Calculated properties

formula; symmetry; method; conventional cell volume [Å³]; number of atoms in the cell
intermetallic MgTiCoPt; F-43m; DFT-r2SCAN; 233.0; 16